Formula & Symmetry & System & Theory & Remark & Result & observed \\
\hline
AuCs$_3$I$_2$ & I4/mmm & - & DFT (PBEsol) & - & minimum optical phonon frequency ω$_{min}$ at the Γ point (imaginary modes negative) 15.32 1/cm; one-third of the trace of the high-frequency dielectric tensor 3.145; directionally averaged long-wavelength refractive index 1.774; linear birefringence (e-ray index minus o-ray index) -0.001 & - \\
AgCLa$_2$Os & P4/mmm & - & DFT (r2SCAN) & - & Re ε$_r$ at 633 nm wavelength -5.6; Im(ε) at 633 nm 19 & - \\
Ag$_3$LaS$_3$ & R$\bar{3}$ & - & r2SCAN with spin–orbit coupling & - & undoped electrical conductivity over relaxation time at 900 K 0.00035 ×10¹⁸ per Ω m s & - \\
BaZnSn2S6 & C2/c & - & r2SCAN with spin–orbit coupling & - & valence-band spin splitting Δ$_v$ 0.00 meV; valence-band spin-splitting strength α$_v$ 0.00 eV Å; spin splitting of the conduction band 0.00 meV; linear spin-splitting coefficient of the conduction band 0.00 eV Å & - \\
Al$_2$Si$_2$Y & P$\bar{3}$m1 & - & DFT (r2SCAN) & - & computed band gap E$_g$ 0.00 eV & band gap 0 eV (CaAl2Si2 type, a metal, no gap) \\
InP$_2$Pd$_7$ & I4/mmm & - & DFT (r2SCAN) & - & intensity reflection coefficient at 450 nm 49 %; intensity reflection coefficient at 550 nm 59 %; intensity reflection coefficient at 633 nm 62 %; intensity reflection coefficient at 650 nm 62 % & - \\
CdGe$_{0.875}$Si$_{0.125}$As$_2$ & I$\bar{4}$2d & statistically disordered mixed crystal & r2SCAN+rVV10 & - & ΔE$_f$ -0.14 eV/atom & - \\
alpha-O$_8$P$_2$Zn$_3$ & - & p-type conduction & HSE06 with spin–orbit coupling & - & Seebeck coefficient α for a doping density of 1e+18/cm³ at 600 K 765 μV K⁻¹; Seebeck coefficient α for a doping density of 1e+19/cm³ at 600 K 567 μV K⁻¹; Seebeck coefficient α for a doping density of 1e+20/cm³ at 600 K 369 μV K⁻¹; Seebeck coefficient α for a doping density of 1e+21/cm³ at 600 K 181 μV K⁻¹ & - \\
cubic Ca$_3$Cl$_3$P & - & - & r2SCAN+rVV10 & - & EFG asymmetry parameter η at the Cl site 0.00; Cl NQCC (absolute value) 9.52 MHz; highest Cl NQR frequency 4.76 MHz & - \\
glassy Si$_{17.5}$La$_{13.6}$P$_{3.8}$O$_{65}$ & - & - & r2SCAN+rVV10 & a learned potential made the glass & material density 4.17 g/cc & - \\
AlLa$_2$Rh$_2$ & C2/c & - & DFT (r2SCAN) & - & absorptive part of the interband relative permittivity at 0.5 eV 86; absorptive part of the interband relative permittivity at 0.75 eV 51; absorptive part of the interband relative permittivity at 1 eV 36; absorptive part of the interband relative permittivity at 1.25 eV 29; absorptive part of the interband relative permittivity at 1.5 eV 24; absorptive part of the interband relative permittivity at 2 eV 18 & - \\
MnSn$_4$ & Fmmm & - & PBEsol+SOC & - & net magnetization 0.00 μB/atom & - \\